{"compound": "LaTaN2O", "space_group": "Fmmm, no. 69", "system": "+1.5% (100) biaxial strain", "method": "HSE06", "length of lattice vector a [Å]": 7.821, "b-axis lattice constant [Å]": 8.122, "cell parameter along the c axis [Å]": 8.366, "mass density [g/cm^3]": 9.095, "⟨dNN⟩ [Å]": 2.151, "shortest O–X distance (X in the first shell) [Å]": 2.018}
{"compound": "Sn5Te6", "space_group": "C2/m, no. 12", "method": "r²SCAN+SOC", "D(E) averaged from about 0.4 eV below to about 0.4 eV above EF [states/eV per atom]": 0.471}
{"compound": "Mg2IrH7", "space_group": "R-3m", "method": "r²SCAN shifted to the HSE06 gap", "real part of the refractive index at 589 nm with the electric field perpendicular to c": 1.99, "real part of the refractive index for E ∥ c at 589 nm": 1.86}
{"compound": "CoInSi", "space_group": "P2_1/m, no. 11", "method": "PBEsol", "mean atomic volume [Å^3/atom]": 15}
{"compound": "monoclinic zirconium dioxide", "system": "O-vacancy-assisted migration of O-site S, q=0", "method": "RPA+ on r²SCAN's orbitals", "remark": "In HSE06, in the smaller cell, the end of a hop relaxed to below the form that HSE06's barrier counts from, so that barrier may be too low by about 0.1 eV; this method missed its lab check", "[0 1 0] migration barrier [eV]": 2.56}
{"compound": "BaCrS2", "space_group": "P4/nmm", "system": "(100) surface, 11.4 Å film", "method": "TASK", "total magnetic moment per atom [μ_B/atom]": 1.0}
{"compound": "TlMnInBr4", "space_group": "P21/m", "method": "HSE06", "size of the largest magnetic moment inside any manganese atomic sphere [μB]": 4.39}
{"compound": "PdAu2Se", "space_group": "Cmcm, no. 63", "method": "r2SCAN", "mass density [g/cm^3]": 12.98, "⟨dNN⟩ [Å]": 2.576, "length of lattice vector a [Å]": 9.058, "b-axis lattice constant [Å]": 5.370, "cell parameter along the c axis [Å]": 6.093, "mean interatomic distance between gold and its 13 nearest neighbouring atoms [Å]": 3.123}
{"compound": "wurtz-stannite Ag2MnSnS4", "method": "r2SCAN", "electric field gradient Vzz at Ag [×10²¹ V/m²]": -3.66, "asymmetry parameter of the electric field gradient at Ag": 0.72, "electric field gradient Vzz at Mn [×10²¹ V/m²]": 1.22, "asymmetry parameter of the electric field gradient at Mn": 0.01, "unsigned quadrupole coupling constant (QCC) of Mn [MHz]": 9.74, "highest Mn NQR frequency [MHz]": 2.92}
{"compound": "LaCoP2", "space_group": "P4/nmm, no. 129", "method": "r2SCAN", "average Bader charge of La [e]": 1.54, "average Bader charge of Co [e]": 0.08, "average Bader charge of P [e]": -0.81}
{"compound": "lead cyanamide", "space_group": "Pnma, no. 62", "system": "holes", "method": "HSE06+SOC", "thermoelectric power at 600 K and a carrier density of 1e+18 cm⁻³ [μV K⁻¹]": 751, "thermoelectric power at 600 K and a carrier density of 1e+19 cm⁻³ [μV K⁻¹]": 552, "thermoelectric power at 600 K and a carrier density of 1e+20 cm⁻³ [μV K⁻¹]": 355, "thermoelectric power at 600 K and a carrier density of 1e+21 cm⁻³ [μV K⁻¹]": 165}
{"compound": "CoNi5Zn4", "space_group": "P4/mmm", "method": "r2SCAN", "saturation magnetisation μ_0M_s [T]": 0.30, "DOS spin polarization at EF [%]": -26}
{"compound": "DyAl3", "space_group": "Pm-3m, no. 221", "method": "r2SCAN", "average atomic basin volume of dysprosium from Bader analysis [Å3]": 17.0, "average atomic basin volume of aluminum from Bader analysis [Å3]": 19.6}
{"compound": "AuNiF6", "space_group": "P-3, no. 147", "method": "r2SCAN", "D(E) averaged from about 0.4 eV below to about 0.4 eV above EF [states/eV per atom]": 0.228, "spin polarization near the Fermi level [%]": -56.77, "max. atomic spin moment ms [μB]": 1.640}
{"compound": "VGaF3", "space_group": "Pm-3m", "system": "-1% biaxial strain in the (001) plane", "method": "HSE06", "mean atomic volume [Å^3/atom]": 14}
{"compound": "HgSnPo", "space_group": "P4/nmm", "method": "r²SCAN+rVV10", "5d-projected electron count per Hg site in the occupied bands": 10, "mean energy of the filled mercury 5d states measured from the Fermi level [eV]": -6.66, "5s-projected electron count per Sn site in the occupied bands": 1.9, "mean energy of the filled tin 5s states measured from the Fermi level [eV]": -6.66, "5p-projected electron count per Sn site in the occupied bands": 2.1, "mean energy of the filled tin 5p states measured from the Fermi level [eV]": -3.30}